First-principles data

With r²SCAN+rVV10, we obtain for Rb3Mo7S14Cl3 (space group P1) a formation energy of -1.23 eV per atom.
Calculations on Ga3HfN4 (space group P3m1) with DFT (r2SCAN) yield a formation energy of -0.74 eV per atom.
Calculations on SrCd3O4 (space group Pm-3m) with DFT (PBEsol) yield a formation energy of -1.49 eV per atom.
Calculations on PbBi2Te2 (space group P-3m1) with r²SCAN+rVV10 yield a formation energy of -0.28 eV per atom.
With DFT (r2SCAN), we obtain for LuMgRuBi (space group F-43m) a formation energy of -0.09 eV per atom.
With DFT (PBE), we obtain for ordered InAs0.25Sb0.75 (space group Cmmm) a formation energy of 0.10 eV per atom.
Calculations on CaTeBrF (space group P4/nmm) with r²SCAN+rVV10 yield a formation energy of -2.45 eV per atom.
Calculations on NaTi3N4 (space group Pmmm) with DFT (r2SCAN) yield a formation energy of -1.50 eV per atom.
With HSEsol, we obtain for LiMgP (space group P-43m) a formation energy of -0.84 eV per atom.
With DFT (r2SCAN), we obtain for HfMn (space group Pm-3m) (no spin) a formation energy of 0.10 eV per atom.
Calculations on NaTlS2 (space group R-3m) with MACE-MPA-0+D3(BJ) (machine-learned potential) yield a formation energy of -0.65 eV per atom.
Calculations on CaTm2HfS6 (space group R3) with DFT (r2SCAN) yield a formation energy of -2.19 eV per atom.
With DFT (r2SCAN), we obtain for Sc2UO5F2 (space group P4/mmm) a formation energy of -3.50 eV per atom.
Calculations on Li3MoBr6 (space group R3m) with r²SCAN+D4 yield a formation energy of -1.30 eV per atom.
Calculations on HfVWC2 (space group R3m) with MACE-MPA-0 (machine-learned potential) yield a formation energy of -0.37 eV per atom.
Calculations on a 2D form of Cu2WS2Se2 (space group Fmm2) (1 layer) with PET-MAD-S 1.6+D3(BJ) (machine-learned potential) yield a formation energy of -0.37 eV per atom.
In experiments on Na2UO4 (α, Pbam), the formation enthalpy is -2.8098 eV/atom (298 K, recommended average of five determinations, solution calorimetry). Calculations on Na2UO4 (space group Cmmm) with r²SCAN+rVV10 yield a formation energy of -2.76 eV per atom.
Calculations on MnNiSbSe (space group P3m1) with r²SCAN+rVV10 yield a formation energy of -0.30 eV per atom.
Calculations on CsSbAsF7 (space group P1) with PBE0 yield a formation energy of -2.48 eV per atom.
Calculations on KICl2 (space group P4/mmm) with DFT (r2SCAN) yield a formation energy of -1.21 eV per atom.
With PW91, we obtain for Ga2AlNAs2 (space group Imm2) a formation energy of -0.31 eV per atom.
With PBE0, we obtain for LiLuO2 (space group Pmmn) a formation energy of -3.00 eV per atom.
Calculations on KPdTlP2 (space group Cmcm) with r²SCAN+rVV10 yield a formation energy of -0.37 eV per atom.
Experiment gives Ge2Sb2Te5 (layered tetradymite-like, P-3m1) a formation enthalpy of -96.16 kJ/mol (298 K, silver-saturated, extrapolated from 455-505 K, EMF of galvanic cells). With r²SCAN+D4, we obtain for Ge2Sb2Te5 (space group P3m1) a formation energy of -0.08 eV per atom.